formula & symmetry & functional & result \\
\hline
LaTh2GaAs2 & Imm2, #44 & DFT (r2SCAN) & cell volume 341.0 Å³; number of formula units Z 2 \\
KMn2O4 & P21/m & r2SCAN+U & cell volume (Z = 2) 188.7 Å³ \\
Ca2AuZn3 & R-3m & hybrid DFT (HSE06) & cell volume (hexagonal axes, 18 atoms) 371.8 Å³; volume per atom 20.66 Å³ \\
ordered AlSb0.4As0.6 & Cm, #8 & DFT-PBEsol & cell volume (20 atoms) 504.1 Å³ \\